Calculations on Rb6OsP4 (P63mc) with r²SCAN+rVV10 yield an electrons per atom (filled shells, Rb 4p) of 6.0, a band centre from the valence band top (filled shells, Rb 4p) of -12.50 eV, an electrons per atom (filled shells, Os 5d) of 6.8, a band centre from the valence band top (filled shells, Os 5d) of -3.85 eV, an electrons per atom (filled shells, P 3p) of 4.2 and a band centre from the valence band top (filled shells, P 3p) of -2.17 eV.